At the r2SCAN level, MnNiIr2 (space group I4/mmm, No. 139) shows a main component V_zz of the EFG tensor at Mn of -1.57 ×10²¹ V/m², an EFG asymmetry parameter η at the Mn site of 0.00, a magnitude of the Mn quadrupole coupling constant of 12.6 MHz, a highest Mn NQR frequency of 3.77 MHz, a main component V_zz of the EFG tensor at Ni of 0.83 ×10²¹ V/m² and an EFG asymmetry parameter η at the Ni site of 0.00. According to r2SCAN, Ca2Ni3RhSn4 (space group P-4m2, No. 115) has a main component V_zz of the EFG tensor at Ca of 0.53 ×10²¹ V/m², an EFG asymmetry parameter η at the Ca site of 0.50, a magnitude of the Ca quadrupole coupling constant of 0.525 MHz, a highest Ca NQR frequency of 0.109 MHz, a main component V_zz of the EFG tensor at Rh of -1.48 ×10²¹ V/m² and an EFG asymmetry parameter η at the Rh site of 0.00. According to r2SCAN, URuS3 (space group Pnma, No. 62) has a main component V_zz of the EFG tensor at Ru of -6.74 ×10²¹ V/m², an EFG asymmetry parameter η at the Ru site of 0.39, a magnitude of the Ru quadrupole coupling constant of 74.9 MHz and a highest Ru NQR frequency of 21.8 MHz. At the r2SCAN level, Zr2Al (space group I4/mcm, No. 140) shows a main component V_zz of the EFG tensor at Zr of 9.06 ×10²¹ V/m², an EFG asymmetry parameter η at the Zr site of 0.15, a magnitude of the Zr quadrupole coupling constant of 38.6 MHz, a highest Zr NQR frequency of 11.5 MHz, a main component V_zz of the EFG tensor at Al of 1.52 ×10²¹ V/m² and an EFG asymmetry parameter η at the Al site of 0.00. At the r2SCAN+rVV10 level, Ba2AtBrF2 (space group P4mm, No. 99) shows a main component V_zz of the EFG tensor at F of 0.73 ×10²¹ V/m² and an EFG asymmetry parameter η at the F site of 0.49. According to r2SCAN+rVV10, Sr6Si2ON (space group Fm-3m, No. 225) has a main component V_zz of the EFG tensor at Sr of -15.0 ×10²¹ V/m², an EFG asymmetry parameter η at the Sr site of 0.00, a magnitude of the Sr quadrupole coupling constant of 111 MHz, a highest Sr NQR frequency of 18.4 MHz, a main component V_zz of the EFG tensor at Si of 0.00 ×10²¹ V/m² and a main component V_zz of the EFG tensor at O of 0.00 ×10²¹ V/m². At the r2SCAN level, MgZr2Pt (space group P4mm) shows a main component V_zz of the EFG tensor at Mg of 0.09 ×10²¹ V/m², an EFG asymmetry parameter η at the Mg site of 0.00, a magnitude of the Mg quadrupole coupling constant of 0.453 MHz and a highest Mg NQR frequency of 0.136 MHz. According to r2SCAN+rVV10, Fe2VTe3 (space group P21/m, No. 11) has a main component V_zz of the EFG tensor at V of 2.11 ×10²¹ V/m², an EFG asymmetry parameter η at the V site of 0.26, a magnitude of the V quadrupole coupling constant of 2.66 MHz and a highest V NQR frequency of 0.566 MHz. According to r2SCAN, VPtAl2 (space group P4/mmm, No. 123) has a main component V_zz of the EFG tensor at V of 1.19 ×10²¹ V/m², an EFG asymmetry parameter η at the V site of 0.00, a magnitude of the V quadrupole coupling constant of 1.49 MHz, a highest V NQR frequency of 0.320 MHz, a main component V_zz of the EFG tensor at Al of 0.75 ×10²¹ V/m² and an EFG asymmetry parameter η at the Al site of 0.30. According to r2SCAN, Na2AgPaS4 (space group P2/m, No. 10) has a main component V_zz of the EFG tensor at Ag of -2.22 ×10²¹ V/m², an EFG asymmetry parameter η at the Ag site of 0.74, a main component V_zz of the EFG tensor at Pa of 26.2 ×10²¹ V/m² and an EFG asymmetry parameter η at the Pa site of 0.96. At the r2SCAN+U level, FeSnRuO6 (space group P42nm, No. 102) shows a main component V_zz of the EFG tensor at Fe of 2.30 ×10²¹ V/m², an EFG asymmetry parameter η at the Fe site of 0.15, a main component V_zz of the EFG tensor at Sn of 4.41 ×10²¹ V/m², an EFG asymmetry parameter η at the Sn site of 0.54, a main component V_zz of the EFG tensor at Ru of 3.97 ×10²¹ V/m² and an EFG asymmetry parameter η at the Ru site of 0.36. At the r2SCAN+rVV10 level, Na2SrThTe4 (space group P2/m, No. 10) shows a main component V_zz of the EFG tensor at Sr of 1.55 ×10²¹ V/m², an EFG asymmetry parameter η at the Sr site of 0.39, a magnitude of the Sr quadrupole coupling constant of 11.4 MHz, a highest Sr NQR frequency of 1.88 MHz, a main component V_zz of the EFG tensor at Th of -13.4 ×10²¹ V/m² and an EFG asymmetry parameter η at the Th site of 0.48. According to r2SCAN, AgCoS2 (space group R-3m, No. 166) has a main component V_zz of the EFG tensor at S of 3.16 ×10²¹ V/m², an EFG asymmetry parameter η at the S site of 0.00, a magnitude of the S quadrupole coupling constant of 5.30 MHz and a highest S NQR frequency of 2.65 MHz. According to r2SCAN, calcium orthoborate (Ca3(BO3)2) (space group P-1, No. 2) has a main component V_zz of the EFG tensor at B of 2.70 ×10²¹ V/m², an EFG asymmetry parameter η at the B site of 0.19, a magnitude of the B quadrupole coupling constant of 2.65 MHz and a highest B NQR frequency of 1.33 MHz. At the r2SCAN level, CaScZn17 (space group R3m, No. 160) shows a main component V_zz of the EFG tensor at Ca of 0.17 ×10²¹ V/m², an EFG asymmetry parameter η at the Ca site of 0.00, a magnitude of the Ca quadrupole coupling constant of 0.171 MHz, a highest Ca NQR frequency of 0.037 MHz, a main component V_zz of the EFG tensor at Sc of -0.13 ×10²¹ V/m² and an EFG asymmetry parameter η at the Sc site of 0.00. At the r2SCAN level, Sr3Mg4Pd4 (space group Immm, No. 71) shows a main component V_zz of the EFG tensor at Mg of -0.29 ×10²¹ V/m², an EFG asymmetry parameter η at the Mg site of 0.23, a magnitude of the Mg quadrupole coupling constant of 1.42 MHz and a highest Mg NQR frequency of 0.421 MHz. According to r2SCAN+rVV10, Cs2Rb2BeSb2 (space group R-3m, No. 166) has a main component V_zz of the EFG tensor at Sb of -3.12 ×10²¹ V/m², an EFG asymmetry parameter η at the Sb site of 0.00, a magnitude of the Sb quadrupole coupling constant of 41.0 MHz and a highest Sb NQR frequency of 12.3 MHz. According to r2SCAN, Y3Mg3PdPt2 (space group P-62m, No. 189) has a main component V_zz of the EFG tensor at Y of 3.68 ×10²¹ V/m², an EFG asymmetry parameter η at the Y site of 0.15, a main component V_zz of the EFG tensor at Mg of -0.41 ×10²¹ V/m², an EFG asymmetry parameter η at the Mg site of 0.83, a magnitude of the Mg quadrupole coupling constant of 1.95 MHz and a highest Mg NQR frequency of 0.531 MHz. According to r2SCAN, Y12Co6Pt (space group Im-3) has a main component V_zz of the EFG tensor at Y of -4.29 ×10²¹ V/m², an EFG asymmetry parameter η at the Y site of 0.67, a main component V_zz of the EFG tensor at Co of 5.08 ×10²¹ V/m², an EFG asymmetry parameter η at the Co site of 0.68, a magnitude of the Co quadrupole coupling constant of 51.6 MHz and a highest Co NQR frequency of 10.5 MHz. According to r2SCAN+rVV10, Ge4TeSe3 (space group Pmn21, No. 31) has a main component V_zz of the EFG tensor at Te of 3.29 ×10²¹ V/m² and an EFG asymmetry parameter η at the Te site of 0.71. At the r2SCAN+U+rVV10 level, MnInCl6 (space group C2, No. 5) shows a main component V_zz of the EFG tensor at Mn of 5.21 ×10²¹ V/m², an EFG asymmetry parameter η at the Mn site of 0.01, a magnitude of the Mn quadrupole coupling constant of 41.6 MHz, a highest Mn NQR frequency of 12.5 MHz, a main component V_zz of the EFG tensor at In of -3.94 ×10²¹ V/m² and an EFG asymmetry parameter η at the In site of 0.46. At the r2SCAN+rVV10 level, yttrium monotelluride (YTe) (space group P-6m2, No. 187) shows a main component V_zz of the EFG tensor at Y of -2.08 ×10²¹ V/m², an EFG asymmetry parameter η at the Y site of 0.00, a main component V_zz of the EFG tensor at Te of 5.12 ×10²¹ V/m² and an EFG asymmetry parameter η at the Te site of 0.00. At the r2SCAN+rVV10 level, BiSbAs (space group C2/m, No. 12) shows a main component V_zz of the EFG tensor at Bi of -27.9 ×10²¹ V/m², an EFG asymmetry parameter η at the Bi site of 0.45, a magnitude of the Bi quadrupole coupling constant of 285 MHz, a highest Bi NQR frequency of 46.6 MHz, a main component V_zz of the EFG tensor at Sb of 6.58 ×10²¹ V/m² and an EFG asymmetry parameter η at the Sb site of 0.97. According to r2SCAN+rVV10, Cs2Ga2TeS3 (space group Cm, No. 8) has a main component V_zz of the EFG tensor at Cs of 5.11 ×10²¹ V/m², an EFG asymmetry parameter η at the Cs site of 0.39, a magnitude of the Cs quadrupole coupling constant of 0.424 MHz, a highest Cs NQR frequency of 0.089 MHz, a main component V_zz of the EFG tensor at Te of -34.9 ×10²¹ V/m² and an EFG asymmetry parameter η at the Te site of 0.28. According to r2SCAN+rVV10, KMgSbTe3 (space group P21/m, No. 11) has a main component V_zz of the EFG tensor at K of -0.38 ×10²¹ V/m², an EFG asymmetry parameter η at the K site of 0.98, a magnitude of the K quadrupole coupling constant of 0.552 MHz, a highest K NQR frequency of 0.317 MHz, a main component V_zz of the EFG tensor at Mg of 0.39 ×10²¹ V/m² and an EFG asymmetry parameter η at the Mg site of 0.94. At the r2SCAN+rVV10 level, C9H11Cl2NO2 (space group C2/m) shows a main component V_zz of the EFG tensor at N of -7.26 ×10²¹ V/m², an EFG asymmetry parameter η at the N site of 0.43, a magnitude of the N quadrupole coupling constant of 3.59 MHz and a highest N NQR frequency of 3.08 MHz. At the r2SCAN level, Bi2ZrO5 (space group Pnma, No. 62) shows a main component V_zz of the EFG tensor at Bi of -15.3 ×10²¹ V/m², an EFG asymmetry parameter η at the Bi site of 0.95, a magnitude of the Bi quadrupole coupling constant of 156 MHz, a highest Bi NQR frequency of 23.9 MHz, a main component V_zz of the EFG tensor at Zr of 2.62 ×10²¹ V/m² and an EFG asymmetry parameter η at the Zr site of 0.98. At the r2SCAN level, TlSr2SbO6 (space group P21/c, No. 14) shows a main component V_zz of the EFG tensor at Sb of 1.00 ×10²¹ V/m², an EFG asymmetry parameter η at the Sb site of 0.40, a magnitude of the Sb quadrupole coupling constant of 13.2 MHz and a highest Sb NQR frequency of 3.83 MHz. According to r2SCAN, rhodium trifluoride (RhF3) (space group Cmc21, No. 36) has a main component V_zz of the EFG tensor at Rh of -2.44 ×10²¹ V/m² and an EFG asymmetry parameter η at the Rh site of 0.86. According to r2SCAN, YCu2Ge2 (space group I4/mmm, No. 139) has a main component V_zz of the EFG tensor at Ge of 5.63 ×10²¹ V/m², an EFG asymmetry parameter η at the Ge site of 0.00, a magnitude of the Ge quadrupole coupling constant of 26.7 MHz and a highest Ge NQR frequency of 4.45 MHz. According to r2SCAN, YNiAl4 (space group Cmcm, No. 63) has a main component V_zz of the EFG tensor at Y of 5.24 ×10²¹ V/m², an EFG asymmetry parameter η at the Y site of 0.05, a main component V_zz of the EFG tensor at Ni of -1.89 ×10²¹ V/m², an EFG asymmetry parameter η at the Ni site of 0.96, a magnitude of the Ni quadrupole coupling constant of 7.40 MHz and a highest Ni NQR frequency of 4.23 MHz. According to r2SCAN+rVV10, AuSe2O5 (space group C2/c, No. 15) has a main component V_zz of the EFG tensor at Se of -38.0 ×10²¹ V/m² and an EFG asymmetry parameter η at the Se site of 0.53.